Computed values

LiCaBrCl2 [P2_1/m] / r2SCAN+rVV10 / hull distance 47 meV atom⁻¹ / E_coh per atom 3.92 eV/atom / calculated density 2.52 g/cm3
TlPuSbO6 [Cm] / r2SCAN meta-GGA / hull distance 135 meV atom⁻¹ / E_coh per atom 4.66 eV/atom / calculated density 7.09 g/cm3 / ΔHf (incl. SOC) -1.915 eV/atom
C10H21NO3 [P2_1] / r2SCAN+rVV10 / hull distance 155 meV atom⁻¹ / E_coh per atom 4.26 eV/atom / calculated density 1.30 g/cm3
K3P7 [P4_1] / r2SCAN+rVV10 / hull distance 0.0 meV atom⁻¹ / E_coh per atom 3.25 eV/atom / calculated density 2.01 g/cm3